cubic InNi4Pd (space group F-43m), copper substituting for nickel, with 25% copper
functional: DFT-PBEsol
DOS within ~0.4 eV of EF: 1.104 states/eV per atom

tetragonal Al4Ni (space group I4/mmm), neutral nickel vacancy defect, supercell of 45 atoms
functional: r2SCAN+rVV10
remark: doubtful
DOS within ~0.4 eV of EF: 0.362 states/eV per atom